TaNbS4 (R3m) (2 + 2 superlattice) was studied in SG4, where its density of states within about 0.4 eV of the Fermi level equals 0.545 states/eV per atom.
Within GFN1-xTB (tight binding), In3AlP2As2 (P3m1) is found to have a volume of 25.4 Å³ per atom.
Sr2HfZn (P4/nmm) was studied in r2SCAN, where its magnetic moment equals 0.04 μB per atom.
Within r2SCAN, Ca5Pd6Sn (Immm) is found to have a field gradient Vzz (Sn) of -2.25 ×10²¹ V/m² and a field gradient's asymmetry (Sn) of 0.32.
Within r2SCAN+U, CuFeSc2O6 (Pmmn) is found to have a magnetic moment of 0.00 μB per atom.
Within HSE06, AgCuSiSe3 (Cc) is found to have a volume of 22.9 Å³ per atom.
Within PBEsol, barium aluminum niobate (P4/mmm) is found to have an elastic Debye temperature of 586.4 K.
Within r2SCAN, Ag3Zn5Al3 (P3m1) is found to have a phonon-limited resistivity at 300 K of 10.0 μΩ cm.